{"formula": "cubic Co₃Ge", "sg": "Pm-3m", "xc": "PET-OMat-S (machine-learned potential)", "lowest Γ-point phonon frequency excluding acoustic modes (imaginary reported as negative) [1/cm]": 149.8}
{"formula": "rhombohedral ordered MgS₀.₈Se₀.₂", "sg": "R3m", "xc": "r²SCAN", "lowest Γ-point phonon frequency excluding acoustic modes (imaginary reported as negative) [1/cm]": 45.22, "relative permittivity εr (electronic contribution, averaged over directions)": 3.866, "long-wavelength index of refraction (isotropic average)": 1.966, "linear birefringence (e-ray index minus o-ray index)": -0.003}
{"formula": "trigonal Ga₃In₃P₄As₂", "sg": "P3m1", "xc": "r²SCAN", "lowest Γ-point phonon frequency excluding acoustic modes (imaginary reported as negative) [1/cm]": 35.06, "isotropic average of the lattice thermal conductivity tensor at room temperature [W/(m·K)]": 19.31, "κL (⊥ c, 300 K) [W/(m·K)]": 22.84, "average κL at room temperature (isotopically pure) [W/(m·K)]": 19.52}
{"formula": "BeZn3S4", "sg": "I-42m", "xc": "r²SCAN", "lowest Γ-point phonon frequency excluding acoustic modes (imaginary reported as negative) [1/cm]": 104.7, "isotropic average of the lattice thermal conductivity tensor at room temperature [W/(m·K)]": 18.55, "κL (⊥ c, 300 K) [W/(m·K)]": 18.57, "lattice thermal conductivity in the c direction at room temperature [W/(m·K)]": 18.53, "average κL at room temperature (isotopically pure) [W/(m·K)]": 19.82}